Compound, Space group, Functional, Result
Ba2Pt8P, Amm2, r2SCAN, C44 48.1 GPa; C55 62.5 GPa; C66 69.0 GPa
Rb2SiH2F4, C2/m, r2SCAN, C44 16.0 GPa; C55 6.9 GPa; C66 16.8 GPa; C15 10.6 GPa; C25 -1.2 GPa; C35 3.7 GPa
PtP₂S₆, "R3, #146", r²SCAN+rVV10, C15 3.1 GPa
BaPtP, "P2₁/c, #14", r²SCAN+rVV10, C11 83.0 GPa; C12 45.2 GPa; C13 64.7 GPa; C22 149 GPa; C23 82.4 GPa; C33 124 GPa
NiGa₂Se₄, "P1, #1", r2SCAN, C45 -1.7 GPa; C46 2.0 GPa; C56 1.4 GPa
La₈P₃S₅, "R-3m, #166", r²SCAN+rVV10, C11 143 GPa; C12 44.4 GPa; C13 63.0 GPa; C33 121 GPa; C44 67.8 GPa; C14 -26.4 GPa
Ni₃PtSi₄, "P2₁/m, #11", r2SCAN, C44 105 GPa; C55 132 GPa; C66 118 GPa; C15 -3.8 GPa; C25 -2.6 GPa; C35 -3.6 GPa
Ba₂NdMoO₆, "P-1, #2", r²SCAN+U, C45 9.6 GPa; C46 2.3 GPa; C56 -2.1 GPa
HfRh6Al5, Cmmm, r2SCAN, C44 110 GPa; C55 108 GPa; C66 113 GPa
C₈H₈BF₂LiN₂O₄, "P2₁/m, #11", r²SCAN+rVV10, C44 9.5 GPa; C55 9.8 GPa; C66 10.4 GPa; C15 -1.7 GPa; C25 -0.8 GPa; C35 0.9 GPa
Mg₃Ni₃MnO₈, "R-3m, #166", r²SCAN+U, C11 308 GPa; C12 92.9 GPa; C13 100 GPa; C33 306 GPa; C44 103 GPa; C14 3.5 GPa
Ta₂CrRu₅B₂, "P4/mbm, #127", r2SCAN, C11 495 GPa; C12 205 GPa; C13 176 GPa; C33 466 GPa; C44 164 GPa; C66 166 GPa
C₉H₈ClCoN₃O₃, "Cc, #9", r²SCAN+rVV10, C11 39.3 GPa; C12 43.7 GPa; C13 18.0 GPa; C22 94.2 GPa; C23 12.5 GPa; C33 28.4 GPa
SrNiIrAl₅, "Imm2, #44", r2SCAN, C11 145 GPa; C12 53.0 GPa; C13 34.1 GPa; C22 181 GPa; C23 58.8 GPa; C33 121 GPa
Au2SnSb, R-3m, r2SCAN, C11 114 GPa; C12 65.3 GPa; C13 81.4 GPa; C33 96.7 GPa; C44 41.5 GPa; C14 26.1 GPa
Sc7Cl12, R3, r2SCAN, C11 62.0 GPa; C12 16.9 GPa; C13 17.0 GPa; C33 67.7 GPa; C44 24.0 GPa; C14 2.5 GPa
BaInF₅, "P2₁/c, #14", r2SCAN, C11 107 GPa; C12 25.3 GPa; C13 24.7 GPa; C22 84.1 GPa; C23 21.0 GPa; C33 93.9 GPa
Cr₂CoC, "Pnma, #62", r2SCAN, C44 81.7 GPa; C55 158 GPa; C66 153 GPa
LiDyP₄O₁₂, "C2/c, #15", r2SCAN, C11 135 GPa; C12 12.6 GPa; C13 38.8 GPa; C22 141 GPa; C23 36.0 GPa; C33 114 GPa
Ba₈CuSi₁₆, "Pm, #6", r2SCAN, C11 41.2 GPa; C12 23.5 GPa; C13 30.6 GPa; C22 64.6 GPa; C23 19.7 GPa; C33 60.6 GPa
Y2Pt9Al, Cmmm, r2SCAN, C11 296 GPa; C12 145 GPa; C13 138 GPa; C22 298 GPa; C23 120 GPa; C33 359 GPa
Mg₄In₇Bi, "C2/m, #12", r2SCAN, C46 -1.0 GPa
Tb₂Te₃, "Fddd, #70", r²SCAN+rVV10, C11 57.0 GPa; C12 15.7 GPa; C13 26.0 GPa; C22 86.4 GPa; C23 12.8 GPa; C33 72.1 GPa
CaLa2FeO6, C2/m, r²SCAN+U, C46 -0.6 GPa
La₄Rh₇P₆, "Im-3m, #229", r2SCAN, C11 143 GPa; C12 120 GPa; C44 72.6 GPa
Pb₃ZrTi₂O₉, "Pmm2, #25", r2SCAN, C11 220 GPa; C12 89.6 GPa; C13 78.6 GPa; C22 234 GPa; C23 77.2 GPa; C33 69.9 GPa
TiPtIn₂, "Cmcm, #63", r2SCAN, C44 16.9 GPa; C55 77.3 GPa; C66 15.8 GPa
Cs₃SbS₄, "Pnma, #62", r²SCAN+rVV10, C44 6.9 GPa; C55 6.7 GPa; C66 8.8 GPa
CrV(PO₄)₂, "P1, #1", r²SCAN+U, C45 5.3 GPa; C46 2.5 GPa; C56 3.5 GPa
CoRh₂Ir₈, "C2/m, #12", r2SCAN, C46 0.8 GPa
Y₃Ni₄B₄N₃, "I4/mmm, #139", r2SCAN, C11 310 GPa; C12 158 GPa; C13 114 GPa; C33 404 GPa; C44 98.8 GPa; C66 158 GPa
La₆BiAs₃Te₂, "C2/m, #12", r²SCAN+rVV10, C46 -10.3 GPa